First-principles data

| Compound | Symmetry | System | Theory | Remark | Result |
|---|---|---|---|---|---|
| stannous chlorophosphate (Sn2(PO4)Cl) | Ama2 | mobile holes (h⁺) | HSE06 + SOC | - | max. power factor/τ (Seebeck magnitude ≥ 100 μV/K, T = 300 K) 8.0 ×10¹⁰ W/(m K² s) |
| yttrium pentaphosphide (YP5) | P21/m | Ca_Y, on 1 of 6 sublattice sites | N12 | - | substitution energy E_sub 1.32 eV |
| Ti3Zn2Sn | P4/mmm | - | r²SCAN | - | lowest Γ-point phonon frequency excluding acoustic modes (imaginary reported as negative) 84.68 cm⁻¹ |
| BiHoBr6 | C2 | - | r2SCAN+rVV10 | 4f levels left out | formation energy relative to the convex hull 0.0 meV per atom; mass per unit volume 5.12 g/cc; formation energy with SOC -1.428 eV atom⁻¹ |
| NbZr2N3 | Immm | - | GGA-PBEsol | - | atomic volume 11.3 A^3/atom |
| Pcca BiGaO3(001) on Fd-3m Si(110) | - | - | r2SCAN+rVV10 with HSE06 band edges | - | valence band discontinuity ΔEv (positive if higher in BiGaO3) -1.80 eV; conduction band discontinuity ΔEc (positive if higher in BiGaO3) 0.02 eV |
| Cu2Co5Ru | P-6m2 | Au_Cu, Au doping level: 25% | HSE | doubtful: the cells may be in different spin or electronic states, so their differences needn't come from the stated change | DOS near EF (about ±0.4 eV) 0.317 states/eV per atom; spin polarization near the Fermi level -19.27 %; total spin moment per cell 22.75 μ_B; maximum site-projected spin moment 2.237 μ_B |
| AlPt2Nb | Fm-3m | - | PET-OMAD-S (machine-learned potential) | - | heat of formation -0.62 eV atom⁻¹ |
| SnAuCo2 | P4/mmm | - | r²SCAN | doubtful: it relaxed to a cell whose proportions differ from the given one's by over 8% | heat of formation 0.17 eV atom⁻¹ |
| LaPt2SnP | P4/nmm | - | r²SCAN | - | DOS at the Fermi level (SOC included) 0.53 per eV per atom |
| Na5Gd4Si4O16F | I-4 | - | r2SCAN and HSE06 | - | elastic stiffness constant C16 -4.1 GPa |
| sylvanite (AuAgTe4) | - | - | rev-vdW-DF2 | - | C33 91.9 GPa; C44 17.1 GPa; C66 32.7 GPa |
| Bi2O2Se | I4/mmm | electrons | r2SCAN + SOC | The undoped crystal's own electrons and holes change the coefficient by 10 μV/K or more up to 10¹⁸ per cm³ at 600 K and up to 10¹⁹ at 900 K, and the second set's often at heavier doping and lower temperature too. Those values hang on the gap, and on giving electrons and holes the same relaxation time. r2SCAN usually makes a gap too narrow. HSE06 gives these bands a gap of 0.82 eV | max. power factor/τ (Seebeck magnitude ≥ 100 μV/K, T = 300 K) 2.2 ×10¹⁰ W/(m K² s); max. power factor/τ (Seebeck magnitude ≥ 100 μV/K, T = 600 K) 11 ×10¹⁰ W/(m K² s); max. power factor/τ (Seebeck magnitude ≥ 100 μV/K, T = 900 K) 30 ×10¹⁰ W/(m K² s) |
| HfZr3O8 | I-42m | +1.5% biaxial strain in the (100) plane, other dimensions held | HSE06+BSE | - | Eb (lowest direct exciton) 0.409 eV; energy of the lowest optically active exciton 5.309 eV; strong-absorption onset (α = 10 μm⁻¹) 5.174 eV; R(589 nm) 15.55 %; index of refraction at 589 nm 2.302 |
| SnHg3S2F6 | P-3m1 | - | r²SCAN | - | conduction-band effective mass parallel to the ab plane 0.66 m₀; me* along c 0.77 m₀ |
| solid solution of fluorine in copper at a temperature of 450 K | - | - | r²SCAN | - | intergranular segregation free energy -0.987 eV; solute segregation energy at the strongest trapping site -1.227 eV; solute-induced volume change ΔV per solute atom 0.606 Å^3 |